Simulation summary

tetragonal yttrium oxyfluoride in P4/nmm, evaluated at temperature T = 300 K
functional: r²SCAN
lattice thermal conductivity (a): 6.8 W/(m K)
lattice thermal conductivity (b): 6.8 W/(m K)
lattice thermal conductivity (c): 3.8 W/(m K)

Mn3Si5 in P-4n2
functional: r²SCAN
magnetisation: 0.12 T
spin polarisation at Fermi level: -100 %

Zn3In2O6 in P21/m
functional: r²SCAN
elastic constant (C44): 47.9 GPa
elastic constant (C55): 47.8 GPa
elastic constant (C66): 43.8 GPa
elastic constant (C15): 5.8 GPa
elastic constant (C25): -5.2 GPa
elastic constant (C35): -0.6 GPa

SrPd2GaP in I4mm
functional: GGA-PBEsol
bulk modulus: 93 GPa

Ba6As2PN in P2_1/c
functional: r2SCAN+rVV10
electrons per atom (filled shells, P 3p): 4.8
band centre from the valence band top (filled shells, P 3p): -0.84 eV
electrons per atom (filled shells, N 2p): 4.8
band centre from the valence band top (filled shells, N 2p): -0.80 eV

MgHgCdS3 in Imm2
functional: r²SCAN
mean electron mass: 0.17 m_e

ordered BaHf0.25Ti0.75O3 in I4mm, O 1s core level
functional: HSE
binding energy from the valence band top: 526.31 eV

Ga3AsN2 in Cmc2_1
functional: HSE
theoretical band gap: 2.33 eV

K2PuHfO6 in Fm-3m
functional: r²SCAN
energy of formation: -2.85 eV/atom

V2CrSi6 in C222
functional: r²SCAN
nearest neighbours (Si–Si): 2.46 Å
nearest neighbours (V–Si): 2.47 Å
nearest neighbours (Cr–Si): 2.48 Å

Fe5Co4Ge in R-3m
functional: r²SCAN
bulk modulus: 207 GPa

Fm-3m NdS(100) on Im-3m W(110), fit 3
functional: r2SCAN+rVV10
work of separation: 2.01 J/m²
shortest distance across: 2.55 Å
contact potential: -2.67 eV

C6H4N2S4 in P2_1/c
functional: r2SCAN+rVV10 shifted to the HSE06 gap
onset of direct absorption at 1 per μm: 2.87 eV
theoretical onset above band gap: 0.02 eV
onset of direct absorption at 10 per μm: 2.94 eV
direct absorption at 589 nm: 0.00 per μm
efficiency of an ideal solar cell 0.5 μm thick by direct absorption: 6.1 %

Li5NCl2 in Immm
functional: LAK
volume: 15.4 Å³/atom

BaSrSiSe4 in P21/m
functional: r2SCAN+rVV10
elastic constant (C11): 58.7 GPa
elastic constant (C12): 17.8 GPa
elastic constant (C13): 26.8 GPa
elastic constant (C22): 66.0 GPa
elastic constant (C23): 17.3 GPa
elastic constant (C33): 70.3 GPa

VNi9Ge2 in P4/mmm
functional: r²SCAN
mean Bader basin volume (V): 9.0 Å³
mean Bader basin volume (Ni): 10.9 Å³
mean Bader basin volume (Ge): 12.5 Å³

SrPb3S4(021) surface in Cmmm
functional: r2SCAN+rVV10
surface ionization energy: 4.45 eV

CaY2Se3 in Immm
functional: r²SCAN
wavelength (dip in reflectance): 490 nm
reflectance (dip in reflectance): 6 %

tetragonal TaNi3, under biaxial strain of +1.2% in the (100) plane
functional: r²SCAN
density of states within about 0.2 eV of the Fermi level: 0.368 states/eV per atom
mean Fermi velocity: 4.485 10⁵ m/s
energy relative to the unstrained cell: 2.991 meV/atom
mean in-plane stress, positive in tension: 3.223 GPa

Co2GaGe in Fm-3m, under biaxial strain of +4.5% in the (001) plane
functional: PBEsol+DMFT
largest lasting moment of a d shell in the paramagnet: 0.327 μB
largest instantaneous moment of a d shell: 1.396 μB
mass enhancement of the quasiparticles: 1.638

BaVAsO6 in P-31c
functional: LDA+U
remark: doubtful: it includes the strain energy of another functional's geometry
energy relative to the P312 order: -0.041 meV/atom

SrEu2(PO4)2 in R-3m
functional: r2SCAN shifted to the HSE06 gap
refractive index at 589 nm (across c): 1.82
refractive index at 589 nm (along c): 1.80

SrLu2O4 in Pnma, site: Sr
functional: an estimate of Ce³⁺'s light (r2SCAN+U ΔSCF and a learned potential's force constants)
estimated Stokes shift of Ce³⁺: 0.26 eV
estimated width of each of Ce³⁺'s two emission bands at 300 K: 200 meV

PbGeTe2 in R3m
functional: r²SCAN
density: 7.10 g/cm³
energy above competing phases: 53 meV/atom
cohesive energy: 3.04 eV/atom

CaMgSe2 in R-3m, nitrogen atom occupying a selenium lattice site (N_Se), under the most favorable growth conditions for the defect
functional: r2SCAN with HSE06 band edges
formation energy with Fermi level at valence band top (charge +2): 2.20 eV
formation energy with Fermi level at valence band top (charge -1): 3.39 eV

Zr8NS2 in C2/m
functional: r²SCAN
theoretical band gap: 0.00 eV

SrNi2Fe(PO4)3(010) surface in Imma, terminated by half a layer of O, with half a layer of SrPO2, half a layer of O and NiO2 beneath, from the bulk band edges
functional: HSE
surface electron affinity: 4.96 eV

SbAsSe3 in Pnma
functional: r2SCAN+rVV10 shifted to the HSE06 gap
refractive index at long wavelengths: 4.29
electronic permittivity: 18.4
refractive index at 589 nm: 5.70
birefringence at long wavelengths: 0.457
birefringence at 589 nm: 1.742
onset of direct absorption at 1 per μm: 1.14 eV

Ca2Co3RuGa3Ge in Pmm2
functional: r²SCAN
shear modulus: 34 GPa
Young's modulus: 91 GPa

PdSn4 in Ccce
functional: r²SCAN
interband ε2 (0.5 eV): 125
interband ε2 (0.75 eV): 87
interband ε2 (1 eV): 57
interband ε2 (1.25 eV): 53
interband ε2 (1.5 eV): 49
interband ε2 (2 eV): 36

InAl2P2Sb in Cm
functional: GGA-PBEsol
lowest optical phonon at the zone centre (negative if imaginary): 64.16 cm⁻¹

BaPt2InGa in P4/nmm
functional: r²SCAN
width of hyperbolic range: 0.00 eV
mean interband ε2 from 800 to 2500 nm: 34